Calculated properties

At the PBEsol level, the (101) surface of ScCoGe in Pnma (no spin) shows a surface energy of 1.53 J m⁻².